Simulation summary

Pb3 Te5 Zn2 in I-4m2, fixed Hg3Zn2Te5 cell by PET-OMat-S (machine-learned potential) → lowest Γ-point phonon frequency excluding acoustic modes (imaginary reported as negative) -43.40 cm-1
glassy 55Nb2O5–45TeO2 (mol%) by r2SCAN+rVV10 (remark: a learned potential made the glass) → ε∞ 4.52, static dielectric constant 27.1
GdCoSi2 in Cmcm, (001) surface, ending in GdCoSi2 over GdCoSi2 by r2SCAN → magnetization integrated within the sphere around each topmost Gd atom 7.09 μB
beta-lanthanum disulfide, electrons by HSE06 + SOC → (PF/τ)_max (300 K) 2.7 ×10¹⁰ W/(m K² s), (PF/τ)_max (600 K) 7.2 ×10¹⁰ W/(m K² s), (PF/τ)_max (900 K) 13 ×10¹⁰ W/(m K² s)
InBi in Pmmn, (010) surface, 16.9 Å film by HISS+SOC → DOS within ~0.2 eV of EF 0.403 states/eV per atom
lead indium tantalate in P4/mmm by WC → calculated band gap 1.56 eV
perite PbBiO2Cl, (110)-oriented surface, thickness t = 5.1 Å by PET-MAD-S 1.6+D3(BJ) (machine-learned potential) → γ_surf 0.53 J/m2
Al1 Cr5 Ga1 Mo1 in Pmm2, +1.2% (001) biaxial strain by PBEsol → DOS within ~0.2 eV of EF 0.678 states/eV per atom, strain-induced change in total energy 4.930 meV/atom, average in-plane stress (tensile positive) 5.465 GPa
SrCrTeO6 in P312 by r2SCAN → electron density-of-states effective mass 13 m_0, NC (300 K) 1.2e+21 per cm³, E(next same-spin CB) − E(lowest CB) 0.00 eV, valence-band hole effective mass 42 m_0, effective hole mass for density of states calculations 20 m_0, Nv at room temperature 2.2e+21 per cm³
Cu2 S2 Se1 Si1 in Imm2, vacancy on the Se sublattice, growth conditions giving the lowest defect formation energy by r2SCAN with HSE06 band edges (remark: further charges may be stable) → energy of defect formation with the Fermi level at the gap centre 2.36 eV
Bi1 Hf2 K1 O6 in R3 by HSE06 → strong-absorption edge at α = 10 × 10⁴ cm⁻¹ 5.283 eV, reflectivity R(λ = 589 nm) 11.89 %, refractive index n (λ = 589 nm) 2.052, extinction coefficient at 589 nm 0.000, refractive index n (λ = 193 nm) 2.725, extinction coefficient at 193 nm 0.785
glassy Nb28.57O71.43, interstitial H, mean of the individual site values, EF at the valence band top, Δμ = 0 relative to the H2 molecule by r2SCAN (remark: the same calculation in HSE06 failed its lab check; a learned potential made the glass) → formation energy of the +1 charge state -3.13 eV, formation energy of the 0 charge state 0.16 eV, formation energy of the -1 charge state 3.44 eV